FrAgMgS2 (Cmme); r2SCAN+rVV10 shifted to the HSE06 gap; long-wavelength limit of the optical refractive index n∞: 2.12; optical permittivity ε_opt: 4.49; refractive index n (λ = 589 nm): 2.21; zero-frequency electronic birefringence Δn(0): 0.060; refractive-index anisotropy at 589 nm: 0.071; Vd: 17
TiNb4S8(10-10) surface (P63/mmc), terminated by half a plane of Nb over 2 S, 2 S, TiNb2, 2 S, 2 S, 2 Nb and 2 S; r2SCAN; displacement of surface niobium atoms away from the middle of the slab: -0.22 angstrom
LaAu3In7 (R-3c); r2SCAN; real part of the dielectric function at 633 nm: -12; imaginary part of the dielectric constant at a wavelength of 633 nm: 29
Zr2FeIr3 (R-3m); r2SCAN; unscreened plasma frequency: 3.14 eV; r.m.s. Fermi speed: 3.01 ×10⁵ m/s; ρ0λ product: 16.1 ×10⁻¹⁶ Ω m²; minimum plasma energy ħω_p: 2.99 eV; ωp,max: 3.43 eV; resistivity scaling figure of merit ρλ for the best axis: 14.7 ×10⁻¹⁶ Ω m²
C10H8F3NO (P-1); r2SCAN+rVV10; magnitude of the N quadrupole coupling constant: 3.63 MHz; highest-frequency N NQR line: 2.77 MHz
Ag8InSbBi2 (P-4m2), 1 + 1 superlattice; LDA; calculated band-gap energy: 0.00 eV
a-Ge–Te–Se (50 at.% Ge, 30 at.% Te and 20 at.% Se); r2SCAN+rVV10 (remark: a learned potential made the glass; its conductivities tend to be high); κ_min (Cahill-Pohl, 300 K): 0.34 W/(m·K); high-temperature limit of the Cahill-Pohl minimum thermal conductivity: 0.34 W/(m·K); longitudinal speed of sound: 2.74 km/s; transverse speed of sound: 1.51 km/s
CaPtCuAl5 (Imm2); r2SCAN; real part of the dielectric function at 633 nm: 2.2; imaginary part of the dielectric constant at a wavelength of 633 nm: 27
Ba2Mg6In (P-3m1); r2SCAN+D4+SOC; atomic volume: 30.2 A^3/atom
ScSF (P4/nmm); PBEsol; atomic volume: 13.4 A^3/atom
Np2Co2In (P4/mbm); r2SCAN; unscreened plasma frequency: 2.77 eV; r.m.s. Fermi speed: 2.34 ×10⁵ m/s; ρ0λ product: 18.6 ×10⁻¹⁶ Ω m²; minimum plasma energy ħω_p: 2.65 eV; ωp,max: 3.01 eV; resistivity scaling figure of merit ρλ for the best axis: 17.8 ×10⁻¹⁶ Ω m²
CaPt3Ge (P4mm); r2SCAN+rVV10; mass density: 12.67 g/cc; formation energy with respect to competing phases: -4 meV atom⁻¹; cohesive energy per atom: 5.74 eV/atom; Fermi-level density of states: 0.24 per eV per atom